Computed values

Iron at the indium position in In2AlN3 (Cmc2_1, No. 36) was studied in r2SCAN with HSE06 band edges, where its ZPL of the conduction-band-to-defect transition (initial charge state +1) equals 1.52 eV. Within r²SCAN, Sc2VFe3 (P6_3/mmc, No. 194) is found to have a DOS(E_F) of 0.74 per eV per atom. Within r²SCAN, Au4In2BiSb (I4/mmm, No. 139) is found to have a shear modulus G of 11.5 GPa, a Young's modulus of elasticity of 32.9 GPa, a Poisson's ratio of 0.43, a theoretical density of 11.8 g/cm3, a bulk modulus under hydrostatic loading of 76.7 GPa and an elastic anisotropy (universal index) of 39. Within HSE06+SOC, electrons in antiferroelectric NaCN (Pmmn) is found to have a thermopower at 900 K for a doping level of 1e+18 cm⁻³ of -832 μV K⁻¹, a thermopower at 900 K for a doping level of 1e+19 cm⁻³ of -634 μV K⁻¹, a thermopower at 900 K for a doping level of 1e+20 cm⁻³ of -435 μV K⁻¹ and a thermopower at 900 K for a doping level of 1e+21 cm⁻³ of -237 μV K⁻¹.